Computed values

Within r2SCAN with HSE06 band edges, vanadium incorporated on the Zr sublattice in Zr3O3N2 [Cm] (site 2a at 0.67 0 0.19) (remark: further charges may be stable) is found to have a no. of unpaired electrons for defect charge +1 of 0.00, a no. of unpaired electrons for defect charge 0 of 1, a no. of unpaired electrons for defect charge -1 of 2 and a no. of unpaired electrons for defect charge -2 of 3.
Within r²SCAN, InZn2CuSe4 [Cm] is found to have a B0 of 62 GPa.